With DFT-r2SCAN, we obtain for Ta$_{3}$N$_{2}$ (space group Pmn2$_{1}$, no. 31) a formation enthalpy of -1.1 eV atom⁻¹. With DFT-r2SCAN, we obtain for SnMn$_{4}$Ti$_{5}$ (space group P4/mmm, no. 123) a formation enthalpy of -0.1 eV atom⁻¹. Calculations on Cd2MgS3 (space group I4/mmm) with vdW-DF-C09 (remark: doubtful: it includes the strain energy of another functional's geometry) yield a formation enthalpy of -1.0 eV atom⁻¹. With DFT (LDA), we obtain for NbTa$_{2}$CN$_{2}$ (space group Cm, no. 8) (remark: doubtful: it includes the strain energy of another functional's geometry) a formation enthalpy of -1.3 eV atom⁻¹. Calculations on AmFr$_{2}$Te$_{3}$O$_{12}$ (space group R$\bar{3}$m, no. 166) with DFT-r2SCAN yield a formation enthalpy of -1.6 eV atom⁻¹. With DFT-PBEsol, we obtain for V$_{2}$LaRbO$_{6}$ (space group Fm$\bar{3}$m, no. 225) a formation enthalpy of -2.7 eV atom⁻¹. Calculations on HgAu$_{2}$SiSe$_{4}$ (space group I$\bar{4}$2m, no. 121) with DFT-HSE06 yield a formation enthalpy of -0.2 eV atom⁻¹. With r²SCAN+rVV10, we obtain for Np$_{2}$UCs$_{3}$Se$_{6}$ (space group C2/m, no. 12) a formation enthalpy of -1.7 eV atom⁻¹. Calculations on HfCo2Ga (space group P42/mmc) with DFT-r2SCAN (remark: doubtful: it includes the strain energy of another functional's geometry) yield a formation enthalpy of -0.3 eV atom⁻¹. Calculations on C15 Bi$_{2}$Rb with r²SCANh yield a formation enthalpy of -0.3 eV atom⁻¹. With r²SCAN+rVV10, we obtain for TaScO$_{3}$S (space group Cm, no. 8) a formation enthalpy of -3.0 eV atom⁻¹. With r²SCAN+rVV10, we obtain for Y$_{3}$Te$_{2}$Se$_{2}$ (space group Cmmm, no. 65) a formation enthalpy of -1.9 eV atom⁻¹. Calculations on AlNOF$_{4}$ (space group P4bm, no. 100) with r²SCAN+rVV10 yield a formation enthalpy of -2.5 eV atom⁻¹. Calculations on NiSc$_{5}$Mg$_{4}$ (space group P4/mmm, no. 123) with MACE-MPA-0 (machine-learned potential) yield a formation enthalpy of -0.1 eV atom⁻¹. With DFT-r2SCAN, we obtain for SnPtRhSc (space group I$\bar{4}$m2, no. 119) a formation enthalpy of -0.9 eV atom⁻¹. With DFT-PBEsol, we obtain for W8Pt (space group I4/mmm) a formation enthalpy of 0.1 eV atom⁻¹.